{"compound": "La3Si6N11", "space_group": "P4bm", "method": "r²SCAN", "elastic shear modulus [GPa]": 104, "modulus of elasticity in tension [GPa]": 258}
{"compound": "(OF2)(PF5)", "space_group": "C2/m", "method": "r2SCAN+rVV10", "elastic shear modulus [GPa]": 4, "modulus of elasticity in tension [GPa]": 11}
{"compound": "Zr2SeS2", "space_group": "C2/m", "method": "GGA-PBEsol", "elastic shear modulus [GPa]": 48, "modulus of elasticity in tension [GPa]": 120}
{"compound": "LaOS", "space_group": "Cmce", "method": "r²SCAN", "elastic shear modulus [GPa]": 43, "modulus of elasticity in tension [GPa]": 111}
{"compound": "Hf2C", "space_group": "R-3m", "method": "r²SCAN", "elastic shear modulus [GPa]": 57, "modulus of elasticity in tension [GPa]": 150}
{"compound": "CuSc2Se4", "space_group": "Fd-3m", "method": "r²SCAN", "elastic shear modulus [GPa]": 23, "modulus of elasticity in tension [GPa]": 61}
{"compound": "SrCu2Sn2", "space_group": "C2/m", "method": "r²SCAN", "elastic shear modulus [GPa]": 34.3, "modulus of elasticity in tension [GPa]": 86.7, "negative ratio of transverse to axial strain": 0.27, "density [g cm⁻³]": 6.72, "B [GPa]": 60.6, "elastic anisotropy (universal index)": 0.77}
{"compound": "Pd4AlSi", "space_group": "Pnma", "method": "r²SCAN", "elastic shear modulus [GPa]": 46, "modulus of elasticity in tension [GPa]": 126}
{"compound": "Be2Si2Sb3P", "space_group": "C2", "method": "r²SCAN", "elastic shear modulus [GPa]": 51, "modulus of elasticity in tension [GPa]": 123}
{"compound": "Hf6N5", "space_group": "C2/m", "method": "r²SCAN", "elastic shear modulus [GPa]": 136, "modulus of elasticity in tension [GPa]": 345, "negative ratio of transverse to axial strain": 0.27, "density [g cm⁻³]": 13.7, "B [GPa]": 250, "elastic anisotropy (universal index)": 0.07}
{"compound": "ZrTi3CrMn3Fe4", "space_group": "R3m", "method": "r²SCAN", "elastic shear modulus [GPa]": 81, "modulus of elasticity in tension [GPa]": 196}
{"compound": "CaPtSi", "space_group": "P213", "method": "r²SCAN", "elastic shear modulus [GPa]": 23.2, "modulus of elasticity in tension [GPa]": 64.3, "negative ratio of transverse to axial strain": 0.38, "density [g cm⁻³]": 6.85, "B [GPa]": 91.8, "elastic anisotropy (universal index)": 1.3}
{"compound": "Ca3Eu2C3P2", "space_group": "Pnma", "method": "r²SCAN", "elastic shear modulus [GPa]": 37, "modulus of elasticity in tension [GPa]": 91}
{"compound": "YbMg2Bi2", "space_group": "P-3m1", "method": "r²SCAN", "elastic shear modulus [GPa]": 27, "modulus of elasticity in tension [GPa]": 66}
{"compound": "La2YAs3", "space_group": "I4/mmm", "method": "r2SCAN+rVV10", "elastic shear modulus [GPa]": 47.8, "modulus of elasticity in tension [GPa]": 118, "negative ratio of transverse to axial strain": 0.24, "density [g cm⁻³]": 5.87, "B [GPa]": 74.4, "elastic anisotropy (universal index)": 0.69}
{"compound": "ditungsten trinitride (W2N3)", "space_group": "Cm", "method": "r²SCAN", "elastic shear modulus [GPa]": 197, "modulus of elasticity in tension [GPa]": 481, "negative ratio of transverse to axial strain": 0.22, "density [g cm⁻³]": 12.5, "B [GPa]": 286, "elastic anisotropy (universal index)": 0.06}